First-principles data

At the PET-OMAD-S (machine-learned potential) level, Y₂CuIn (Fm3̄m) shows a conventional cell volume of 372.5 Å³ and a number of atoms in the cell of 16. At the AM05 level, bertrandite Be₄Si₂O₇(OH)₂ shows a conventional cell volume (68 atoms) of 616.8 Å³. According to DFT-PBEsol, AgYO2 (P63/mmc) has a conventional cell volume (Z = 2) of 129.1 Å³. At the rev-vdW-DF2 level, C3BrN (P21/m) shows a conventional cell volume (Z = 2) of 186.0 Å³. At the PET-OMat-S (machine-learned potential) level, Sr2IrPtSi2 (P-4m2) shows a conventional cell volume of 146.9 Å³ and a number of formula units Z of 1. According to DFT (LDA), AlBAs₂ (P6̄m2) has a conventional cell volume (4 atoms) of 84.29 Å³. According to DFT-PBE, gold (Au) has a conventional cell volume of 72.86 Å³ and a number of atoms in the cell of 4. According to PET-OMat-S (machine-learned potential), TiRhP (Pnma) has a conventional cell volume (Z = 4) of 166.3 Å³ and a volume per atom of 13.86 Å³. According to DFT (r2SCAN), TiCuZnSn (Pmmm) has a conventional cell volume of 63.55 Å³ and a number of formula units Z of 1. According to MACE-MPA-0 (machine-learned potential), Sn₃SiO₈ (Pmmm) has a conventional cell volume of 137.5 Å³, a number of atoms in the cell of 12 and a volume per atom of 11.46 Å³. At the PET-MAD-S 1.6 (machine-learned potential) level, InGaPSb (Pmm2) shows a conventional cell volume of 108.5 Å³, a number of formula units Z of 1 and a volume per atom of 27.12 Å³. At the WC level, MgScIrSn (F4̄3m) shows a conventional cell volume (Z = 4) of 279.4 Å³.